DFT results

1. ZrBeSi (space group P6$_3$/mmc, hexagonal): PET-MAD-S 1.6 (machine-learned potential) cell volume 87.11 Å³, number of formula units Z 2, volume per atom 14.52 Å³
2. Sr$_3$ZnCuO$_5$ (space group Imm2, orthorhombic): HSE unit-cell volume 284.7 Å³, number of formula units Z 2, volume per atom 14.23 Å³
3. HfTeSe2S2 (space group P-1): DFT-LDA cell volume V (Z = 2) 282.7 Å³, volume per atom 23.56 Å³
4. Cd3Se2Te (space group P3m1): PET-MAD-S 1.6 (machine-learned potential) cell volume V (6 atoms) 185.5 Å³, volume per atom 30.92 Å³
5. LiCa$_2$PSe (space group P4/mmm, tetragonal): DFT-LDA unit-cell volume 122.3 Å³, number of atoms in the cell 5, volume per atom 24.47 Å³
6. MgNpRuO6 (space group P-31c): r²SCAN cell volume V (18 atoms) 207.2 Å³
7. Bi2Se3 (space group P63mc): r²SCAN+rVV10 cell volume V (Z = 2) 292.8 Å³
8. In3Ga2AsSb4 (space group R3m): HISS+SOC unit cell volume (hexagonal axes) 916.7 Å³, number of formula units Z 3, volume per atom 30.56 Å³
9. zincblende Si$_{0.5}$Ge$_{0.5}$: PET-OMat-S (machine-learned potential) unit cell volume 175.6 Å³, number of atoms in the cell 8
10. SrCu$_2$Zn (space group R$\bar{3}$m, rhombohedral): vdW-DF-cx unit-cell volume (hexagonal axes, Z = 3) 239.3 Å³, volume per atom 19.94 Å³
11. VTc$_2$O$_8$ (space group C2/m, monoclinic): r²SCAN+rVV10 cell volume V (Z = 2) 319.2 Å³
12. TaNbSe$_5$ (space group Pmn2$_1$, orthorhombic): GGA-PBE unit-cell volume (Z = 2) 512.5 Å³
13. Na$_3$YSc$_2$Te$_6$ (space group C2/m, monoclinic): r²SCAN+rVV10 volume of the conventional unit cell (24 atoms) 704.4 Å³, volume per atom 29.35 Å³
14. Ag$_2$WSe$_4$ (space group I$\bar{4}$2m, tetragonal): DFT-LDA cell volume 345.9 Å³, number of atoms in the cell 14
15. TiSiS$_2$ (space group Pmm2, orthorhombic): rev-vdW-DF2 unit-cell volume 70.09 Å³, number of atoms in the cell 4, volume per atom 17.52 Å³
16. MgCd$_4$O$_5$ (space group Cm, monoclinic): GGA-PBEsol cell volume 303.1 Å³, number of formula units Z 2, volume per atom 15.15 Å³